DFT results

Crystal; Space group; Functional; EFG V_zz (Ti) [×10²¹ V/m²]; η_Q(Ti); Ti NQCC (absolute value) [MHz]; Highest Ti NQR frequency [MHz]
Fr₃TiTe₃; C2/m; r2SCAN+rVV10; 5.92; 0.79; 35.4; 7.07